When Fe3Rh4Ge in #123 (at 8 GPa) is calculated with SevenNet-l3i5 (machine-learned potential) (remark: doubtful: it relaxed to a cell whose proportions differ from the given one's by over 8%), the softest optical mode frequency at q = 0 (negative if unstable) is 54.10 cm⁻¹.
When Cs2LiAlP2 in #72 is calculated with r²SCAN+rVV10, the V_zz(P) is -1.94 ×10²¹ V/m² and the electric field gradient asymmetry η at the phosphorus nucleus is 0.40.